First-principles data

r²SCAN gives Ga4RhCa [Cmcm, #63] an imaginary part of the dielectric constant due to interband transitions at 0.5 eV of 115, an imaginary part of the dielectric constant due to interband transitions at 0.75 eV of 69, an imaginary part of the dielectric constant due to interband transitions at 1 eV of 46, an imaginary part of the dielectric constant due to interband transitions at 1.25 eV of 35, an imaginary part of the dielectric constant due to interband transitions at 1.5 eV of 27 and an imaginary part of the dielectric constant due to interband transitions at 2 eV of 21. r²SCAN+U predicts that LaCr3Ti4O12 [Im-3] has an imaginary part of the dielectric constant due to interband transitions at 0.5 eV of 4.4, an imaginary part of the dielectric constant due to interband transitions at 0.75 eV of 4.4, an imaginary part of the dielectric constant due to interband transitions at 1 eV of 1.2, an imaginary part of the dielectric constant due to interband transitions at 1.25 eV of 0.60, an imaginary part of the dielectric constant due to interband transitions at 1.5 eV of 0.92 and an imaginary part of the dielectric constant due to interband transitions at 2 eV of 2.1. r²SCAN predicts that HfNi2Ge [P63/mmc, #194] has an imaginary part of the dielectric constant due to interband transitions at 0.5 eV of 3.4, an imaginary part of the dielectric constant due to interband transitions at 0.75 eV of 15, an imaginary part of the dielectric constant due to interband transitions at 1 eV of 39, an imaginary part of the dielectric constant due to interband transitions at 1.25 eV of 30, an imaginary part of the dielectric constant due to interband transitions at 1.5 eV of 16 and an imaginary part of the dielectric constant due to interband transitions at 2 eV of 15. r²SCAN predicts that AlPd3Ti [Cmcm, #63] has an imaginary part of the dielectric constant due to interband transitions at 3 eV of 16 and an imaginary part of the dielectric constant due to interband transitions at 5 eV of 7.6. r²SCAN gives Ni5Ti3 [P4/mmm, #123] an imaginary part of the dielectric constant due to interband transitions at 0.5 eV of 65, an imaginary part of the dielectric constant due to interband transitions at 0.75 eV of 25, an imaginary part of the dielectric constant due to interband transitions at 1 eV of 15, an imaginary part of the dielectric constant due to interband transitions at 1.25 eV of 13, an imaginary part of the dielectric constant due to interband transitions at 1.5 eV of 14 and an imaginary part of the dielectric constant due to interband transitions at 2 eV of 22. r²SCAN gives Ti6NiC4 [Cmcm] an imaginary part of the dielectric constant due to interband transitions at 3 eV of 16 and an imaginary part of the dielectric constant due to interband transitions at 5 eV of 10. r²SCAN predicts that AlInMg3 [Pnma, #62] has an imaginary part of the dielectric constant due to interband transitions at 3 eV of 6.4 and an imaginary part of the dielectric constant due to interband transitions at 5 eV of 1.2. r²SCAN gives LiSn2SeS3 [R-3m] an imaginary part of the dielectric constant due to interband transitions at 0.5 eV of 3.0, an imaginary part of the dielectric constant due to interband transitions at 0.75 eV of 2.5, an imaginary part of the dielectric constant due to interband transitions at 1 eV of 0.78, an imaginary part of the dielectric constant due to interband transitions at 1.25 eV of 0.15, an imaginary part of the dielectric constant due to interband transitions at 1.5 eV of 0.00 and an imaginary part of the dielectric constant due to interband transitions at 2 eV of 0.18. r²SCAN+rVV10 gives PdGeTe4 [P2/m, #10] an imaginary part of the dielectric constant due to interband transitions at 3 eV of 5.4 and an imaginary part of the dielectric constant due to interband transitions at 5 eV of 4.7. r²SCAN predicts that BiAu5Ag6 [Cmmm, #65] has an imaginary part of the dielectric constant due to interband transitions at 0.5 eV of 174, an imaginary part of the dielectric constant due to interband transitions at 0.75 eV of 80, an imaginary part of the dielectric constant due to interband transitions at 1 eV of 48, an imaginary part of the dielectric constant due to interband transitions at 1.25 eV of 31, an imaginary part of the dielectric constant due to interband transitions at 1.5 eV of 20 and an imaginary part of the dielectric constant due to interband transitions at 2 eV of 10. r²SCAN predicts that W3Ta2Ti [P4/mmm, #123] has an imaginary part of the dielectric constant due to interband transitions at 0.5 eV of 61, an imaginary part of the dielectric constant due to interband transitions at 0.75 eV of 24, an imaginary part of the dielectric constant due to interband transitions at 1 eV of 19, an imaginary part of the dielectric constant due to interband transitions at 1.25 eV of 16, an imaginary part of the dielectric constant due to interband transitions at 1.5 eV of 18 and an imaginary part of the dielectric constant due to interband transitions at 2 eV of 13. r²SCAN predicts that AlZnCu2Pt2Ti2 [P-4m2, #115] has an imaginary part of the dielectric constant due to interband transitions at 3 eV of 11 and an imaginary part of the dielectric constant due to interband transitions at 5 eV of 10. r²SCAN gives Cu2Si [Cm] an imaginary part of the dielectric constant due to interband transitions at 0.5 eV of 80, an imaginary part of the dielectric constant due to interband transitions at 0.75 eV of 73, an imaginary part of the dielectric constant due to interband transitions at 1 eV of 51, an imaginary part of the dielectric constant due to interband transitions at 1.25 eV of 41, an imaginary part of the dielectric constant due to interband transitions at 1.5 eV of 30 and an imaginary part of the dielectric constant due to interband transitions at 2 eV of 26. r²SCAN predicts that BaMg4In2 [R-3m] has an imaginary part of the dielectric constant due to interband transitions at 0.5 eV of 29, an imaginary part of the dielectric constant due to interband transitions at 0.75 eV of 26, an imaginary part of the dielectric constant due to interband transitions at 1 eV of 22, an imaginary part of the dielectric constant due to interband transitions at 1.25 eV of 21, an imaginary part of the dielectric constant due to interband transitions at 1.5 eV of 35 and an imaginary part of the dielectric constant due to interband transitions at 2 eV of 28. r²SCAN predicts that Cu4ZrSc2Si4 [Immm, #71] has an imaginary part of the dielectric constant due to interband transitions at 3 eV of 17 and an imaginary part of the dielectric constant due to interband transitions at 5 eV of 11. r²SCAN gives MoNb4Ta2 [P-1, #2] an imaginary part of the dielectric constant due to interband transitions at 0.5 eV of 98, an imaginary part of the dielectric constant due to interband transitions at 0.75 eV of 32, an imaginary part of the dielectric constant due to interband transitions at 1 eV of 16, an imaginary part of the dielectric constant due to interband transitions at 1.25 eV of 14, an imaginary part of the dielectric constant due to interband transitions at 1.5 eV of 16 and an imaginary part of the dielectric constant due to interband transitions at 2 eV of 20.